* Ga$_2$ZnSe$_4$ in P-42m: AM05 unit cell volume 166.3 Å³, number of atoms in the cell 7
* Ti$_2$Te$_3$ in P6$_3$/mmc: rev-vdW-DF2 unit cell volume 248.3 Å³, number of atoms in the cell 10
* zinc-blende GaP in F-43m: MS-B86bl unit cell volume 164.1 Å³, number of atoms in the cell 8
* L12 GaFe$_3$ in Pm-3m: WC unit cell volume 47.44 Å³, number of atoms in the cell 4, volume per atom 11.86 Å³
* ZrAlC$_2$ in R-3m: DFT-PBEsol unit cell volume (hexagonal axes) 135.6 Å³, number of atoms in the cell 12
* PdAg$_3$F$_8$ in R-3m: DFT-r2SCAN unit cell volume (hexagonal axes, Z = 3) 493.2 Å³
* Al$_2$GaInSb$_4$ in C2/m: DFT-HSE06 unit cell volume (16 atoms) 393.2 Å³
* hexagonal Mn$_5$Si$_3$ in P6$_3$/mcm: DFT-r2SCAN unit cell volume (Z = 2) 202.4 Å³